Calculated properties

Compound  Space group  Theory  Result
CdCl2-type NiI$_{2}$  #166  r2SCAN  unit-cell volume (hexagonal axes, 9 atoms) 277.7 Å³; volume per atom 30.86 Å³
KTeCl6  C2/c  r²SCAN+rVV10  unit-cell volume 918.1 Å³; number of atoms in the cell 32; volume per atom 28.69 Å³
PtPdSi$_{2}$  #31  PET-OMat-S (machine-learned potential)  unit-cell volume 121.7 Å³; number of formula units Z 2
Cs$_{2}$AlHF$_{4}$  #123  r2SCAN  unit-cell volume 165.2 Å³; number of atoms in the cell 8
RhIr2NbO8  Imm2  PBEsol  unit-cell volume 260.5 Å³; number of formula units Z 2; volume per atom 10.85 Å³
aluminate sodalite Ca$_{4}$Al$_{6}$O$_{12}$Te  -  r2SCAN  unit-cell volume (Z = 2) 767.7 Å³
RbHg2InI4  P1  r²SCAN+rVV10  unit-cell volume (Z = 1) 335.0 Å³; volume per atom 41.87 Å³
PbAlBHfSe$_{6}$  #146  LDA  unit-cell volume (hexagonal axes) 727.1 Å³; number of atoms in the cell 30
Ga$_{2}$BC$_{2}$  #139  PBE  unit-cell volume (Z = 2) 112.4 Å³
Cu$_{2}$PuBr$_{8}$  #12  r²SCAN+U+rVV10  unit-cell volume 687.3 Å³; number of atoms in the cell 22; volume per atom 31.24 Å³
Mg$_{2}$PbZnSe$_{4}$  #6  r2SCAN  unit-cell volume (8 atoms) 218.0 Å³
ZrSiC$_{2}$  #6  PBEsol  unit-cell volume 235.7 Å³; number of formula units Z 5
RaSnWO$_{6}$  #11  r2SCAN  unit-cell volume (Z = 2) 278.6 Å³
Mo$_{5}$W  #65  HSE06  unit-cell volume 185.8 Å³; number of formula units Z 2; volume per atom 15.48 Å³
Zn$_{3}$TeSe$_{2}$  #9  HSE06+D3  unit-cell volume 572.9 Å³; number of atoms in the cell 24
SrCaAl$_{2}$Nb$_{2}$O$_{10}$  #7  r2SCAN  unit-cell volume 414.7 Å³; number of formula units Z 2